DFT results

Calculations on Ho2SbO2 (001) in I4/mmm, tetragonal (terminated by half a plane of Sb, with Ho beneath) with r²SCAN yield a direction-averaged surface stress (tensile positive) of -0.5 N/m. Calculations on Cs2RbInF6 in Fm-3m with PET-MAD-S 1.6 (machine-learned potential) yield an E_form of -3.0 eV per atom.